DFT results

crystal	symmetry	case	method	result
LiNaPtSn	F-43m	-	r2SCAN	theoretical density 8.12 g/cm3; crystal binding energy relative to isolated atoms 3.37 eV per atom; DOS at E_F 0.37 per eV per atom
ordered PtS0.5Se1.5	P2/m	2D sheet, thickness of 2 layers	PBE+D3(BJ)	cleavage energy E_cl 0.66 J m⁻²